Computed values

r²SCAN+rVV10 run on Mg2Ca3Sb4 (space group #12) finished: ρ × λ (worst axis) = 305 ×10⁻¹⁶ Ω m²
r²SCAN run on SnNi10P3 (space group #164) finished: ρ × λ (worst axis) = 59.8 ×10⁻¹⁶ Ω m²
r²SCAN run on Zn15Ru2Y2 (space group #166) finished: ρ × λ (worst axis) = 37.6 ×10⁻¹⁶ Ω m²
r²SCAN run on Sc2Au2Ga (space group P4/mbm) finished: ρ × λ (worst axis) = 24.7 ×10⁻¹⁶ Ω m²
r²SCAN run on La4PdSn3 (space group Pmm2) finished: ρ × λ (worst axis) = 105 ×10⁻¹⁶ Ω m², degree of transport spin polarisation = 8 %
r²SCAN run on Sc2S (space group #194) finished: ρ × λ (worst axis) = 28.0 ×10⁻¹⁶ Ω m², degree of transport spin polarisation = -13 %
r²SCAN+rVV10 run on Pt3MnBa2Sb4 (space group #115) finished: ρ × λ (worst axis) = 66.7 ×10⁻¹⁶ Ω m², degree of transport spin polarisation = 32 %
r²SCAN run on ordered LaPd2In0.5Al0.5 (space group #164) finished: ρ × λ (worst axis) = 25.8 ×10⁻¹⁶ Ω m²